First-principles data

## K3PdHS2O6Cl2 in Cmc21, no. 36
r2SCAN results
remark: has imaginary modes; without LO-TO splitting
highest optical phonon frequency at Γ: 1573 1/cm

## Ca2Pt6P in C2/m
r2SCAN results
elastic shear modulus: 50.5 GPa
Young's modulus E: 137 GPa
Poisson ratio: 0.36
D_calc: 13.6 g/cc
bulk modulus B: 159 GPa
universal anisotropy factor A_U: 0.84

## La2Zn2AsSbO2 in P4mm, no. 99, +1.6% (001) biaxial strain
MACE-MPA-0 (machine-learned potential) results
strain-induced change in total energy: 3.629 meV atom⁻¹
average in-plane stress (tensile positive): 1.756 GPa

## C18H15Cl3O2 in P-1, no. 2
r2SCAN+rVV10 results
volume per atom: 10.7 Å3/atom

## MoAg2Cu in I4/mmm, no. 139
MACE-MPA-0 (machine-learned potential) results
wavenumber of the lowest-lying optical phonon at the Brillouin zone centre (negative if imaginary): 114.3 1/cm

## CuSbTe in C2/m, no. 12
r2SCAN+rVV10 results
imaginary part of the interband dielectric function at 0.5 eV: 4.1
imaginary part of the interband dielectric function at 0.75 eV: 3.4
imaginary part of the interband dielectric function at 1 eV: 4.0
imaginary part of the interband dielectric function at 1.25 eV: 5.8
imaginary part of the interband dielectric function at 1.5 eV: 6.4
imaginary part of the interband dielectric function at 2 eV: 13

## MgZr4InC2 in P-6m2
HSE06 results
electronic density of states near the Fermi level (within about 0.2 eV): 0.423 states/eV per atom

## SrBr2 in P4/n, no. 85
r2SCAN+rVV10 results
elastic stiffness constant C16: 1.9 GPa

## La2Mg3Zn in R-3m, no. 166
r2SCAN results
C_abs/V of a small sphere in water (400–700 nm): 22 μm²/μm³
C_abs/V of a small sphere in water (700–1350 nm): 4.0 μm²/μm³

## TaRh3Zn2 in P4/mmm
r2SCAN results
ħω_p: 2.82 eV
r.m.s. Fermi speed: 3.93 ×10⁵ m/s
ρ·λ: 27.8 ×10⁻¹⁶ Ω m²
lowest Drude plasma frequency: 2.66 eV
plasma frequency along the direction where it is highest: 2.90 eV
resistivity scaling figure of merit ρλ for the best axis: 24.2 ×10⁻¹⁶ Ω m²

## V2Co3Zn in P4/mmm, no. 123
r2SCAN results
remark: metallic, and in good metals electrons carry most of the heat
K/μ: 1.95
longitudinal sound velocity: 6.30 km/s
transverse speed of sound: 3.48 km/s
Debye sound velocity v_D: 3.87 km/s
Θ_D: 506 K
glass limit of κ_lat: 1.4 W/(m K)

## ZrCo3 in Pm-3m, no. 221, lattice fixed to that of ZrIr3
PBEsol results
calculated VBM–CBM gap: 0.00 eV

## LaGaSe2 in Cm, no. 8
r2SCAN+rVV10 and r2SCAN results
elastic stiffness constant C11: 99.4 GPa
elastic stiffness constant C12: 41.7 GPa
elastic stiffness constant C13: 37.6 GPa
elastic stiffness constant C22: 97.8 GPa
elastic stiffness constant C23: 37.3 GPa
elastic stiffness constant C33: 137 GPa

## PmY2In3Te6 in C2/m
r2SCAN+rVV10 results
minimum yttrium–tellurium bond distance d_min: 3.09 Å
minimum promethium–tellurium bond distance d_min: 3.14 Å
minimum indium–tellurium bond distance d_min: 3.35 Å

## Ca3In2Sb4 in Pnnm, no. 58
r2SCAN+rVV10 results
ΔH_f: -0.83 eV atom⁻¹

## Pr6RuBr10 in P-1, no. 2
r2SCAN+rVV10 results
elastic stiffness constant C11: 43.3 GPa
elastic stiffness constant C12: 11.4 GPa
elastic stiffness constant C13: 8.1 GPa
elastic stiffness constant C22: 42.6 GPa
elastic stiffness constant C23: 11.2 GPa
elastic stiffness constant C33: 31.0 GPa